Ca4Rh3 in I-43d, (100) surface | r²SCAN (remark: perhaps lowered by a distortion) | E_surf 0.36 J m⁻²
SrCaPb(2 0 1) slab in Pnma | r²SCAN | E_surf 0.70 J m⁻²
Mn3Co2 in C2/m, (100) surface, 8.2 Å film | PET-OMat-S (machine-learned potential) | E_surf 2.85 J m⁻²
ZrTaN3 in Pnma, (110) surface | r²SCAN | E_surf 0.83 J m⁻²
Ga4SbAs3(1 0 0) slab in P-43m | r2SCAN+rVV10 | E_surf 0.99 J m⁻²
Na2SrMg(PO4)2(0 0 1) slab in C2/c, outermost layer a half-occupied layer of Sr, subsurface O | r²SCAN | E_surf 0.89 J m⁻²
Mo2ZnN(10-11) slab in P63/mmc | GGA-PBEsol | E_surf 2.21 J m⁻²
Hg2SnSiAs4 in I-4, (100) surface, 15.0 Å film | HSE (remark: doubtful: it includes the strain energy of another functional's geometry) | E_surf 0.55 J m⁻²
YCuZnAsP(0001) slab in P3m1 | r²SCAN (remark: may be polar) | E_surf 0.68 J m⁻²
Hf5Sb3 in P63/mcm, (10-10) surface | r²SCAN | E_surf 1.13 J m⁻²
Fe2CoB2 in P4/mbm, (111) surface | r²SCAN | E_surf 2.87 J m⁻²
BaPtIn2(1 1 2) slab in Cmcm | r²SCAN | E_surf 0.66 J m⁻²